DFT results

Task: estimate the r2SCAN result for ThOs2Si2 [I4/mmm].
Answer: resistivity ρ at 300 K 23.0 μΩ-cm

Q: What does r2SCAN give for tetragonal PtNi2Si2 [P4/mbm, no. 127]?
A: The resistivity ρ at 300 K is 26.0 μΩ-cm.

Task: estimate the r2SCAN result for Pd7Ga3 [C2/m].
Answer: resistivity ρ at 300 K 20.0 μΩ-cm

Task: estimate the r2SCAN result for Heusler MgNi2In.
Answer: resistivity ρ at 300 K 6.5 μΩ-cm

Task: estimate the r2SCAN result for Pr3Ni4Ge4 [Immm].
Answer: resistivity ρ at 300 K 53.0 μΩ-cm

Q: What does r2SCAN give for tetragonal YCuSb2 [P4/nmm, no. 129]?
A: The resistivity ρ at 300 K is 21.0 μΩ-cm.

Task: estimate the r2SCAN result for rhombohedral SrAgCuZn [R3m, no. 160].
Answer: resistivity ρ at 300 K 11.9 μΩ-cm

Task: estimate the r2SCAN result for η-phase (Nb3Ni2Si).
Answer: resistivity ρ at 300 K 240.0 μΩ-cm